NiB4 (R-3m, rhombohedral), +1.6% equibiaxial strain in (0001) by PBEsol+DMFT => largest long-lived d-shell local moment in the paramagnetic state 0.000 Bohr magnetons, highest instantaneous on-site magnetic moment of the d electrons 1.052 Bohr magnetons, mass enhancement factor 1.060
CoAg2Cu2Al5 (Cm, monoclinic) by PBEsol+DMFT => largest long-lived d-shell local moment in the paramagnetic state 0.123 Bohr magnetons, highest instantaneous on-site magnetic moment of the d electrons 1.317 Bohr magnetons, mass enhancement factor 1.132
γ-Ti3O5, under uniaxial strain of -3.6% in the [100] direction by PBEsol+DMFT => largest long-lived d-shell local moment in the paramagnetic state 0.598 Bohr magnetons, highest instantaneous on-site magnetic moment of the d electrons 1.396 Bohr magnetons, mass enhancement factor 1.744
Pd3Zn (Pmmm), on the lattice of Rh3Zn by PBEsol+DMFT => largest long-lived d-shell local moment in the paramagnetic state 0.027 Bohr magnetons, highest instantaneous on-site magnetic moment of the d electrons 0.606 Bohr magnetons, mass enhancement factor 1.049
Zr3CrAl2C2 (P3m1, trigonal) by PBEsol+DMFT => largest long-lived d-shell local moment in the paramagnetic state 1.058 Bohr magnetons, highest instantaneous on-site magnetic moment of the d electrons 2.257 Bohr magnetons, mass enhancement factor 1.633
Sc2MnRu2Sn (C2/m, monoclinic) by PBEsol+DMFT => largest long-lived d-shell local moment in the paramagnetic state 3.127 Bohr magnetons, highest instantaneous on-site magnetic moment of the d electrons 3.352 Bohr magnetons
MnCo3Pd (Imm2, orthorhombic), -2.4% equibiaxial strain in (010) by PBEsol+DMFT => largest long-lived d-shell local moment in the paramagnetic state 1.496 Bohr magnetons, highest instantaneous on-site magnetic moment of the d electrons 2.532 Bohr magnetons, mass enhancement factor 2.182
W3Mo4 (Fmm2) by PBEsol+DMFT => largest long-lived d-shell local moment in the paramagnetic state 0.109 Bohr magnetons, highest instantaneous on-site magnetic moment of the d electrons 1.751 Bohr magnetons, mass enhancement factor 1.065
layered LiMoO2 (R-3m, rhombohedral), external pressure of 6 GPa by PBEsol+DMFT => largest long-lived d-shell local moment in the paramagnetic state 0.106 Bohr magnetons, highest instantaneous on-site magnetic moment of the d electrons 1.617 Bohr magnetons, mass enhancement factor 1.149
CdV2Te4 (C2/m, monoclinic), cell parameters taken from MgV2Te4 by PBEsol+DMFT => largest long-lived d-shell local moment in the paramagnetic state 2.289 Bohr magnetons, highest instantaneous on-site magnetic moment of the d electrons 2.723 Bohr magnetons
Rh6CuNiAl4 (I4/mmm, tetragonal), -1.2% equibiaxial strain in (001) by PBEsol+DMFT => largest long-lived d-shell local moment in the paramagnetic state 0.747 Bohr magnetons, highest instantaneous on-site magnetic moment of the d electrons 1.148 Bohr magnetons